First-principles data

Within DFT (PBEsol), orthorhombic Au4InSb3 in No. 65 is found to have a unit cell volume of 359.0 Å³ and a number of atoms in the cell of 16.

cubic Fe2Pd in No. 227 was studied in r2SCAN meta-GGA, where its unit cell volume equals 313.2 Å³ and its number of formula units Z equals 8.